crystal; space group; case; theory; phonon-limited electrical resistivity at room temperature (r2SCAN, including any spin-orbit correction) [μΩ cm]; electron λ_mfp (300 K, r2SCAN, any SOC correction applied) [nm]
Sc2SiBSe; R3m; spin-orbit: if heavy; phonons alone in r2SCAN, at 300 K; 15.67; 12.2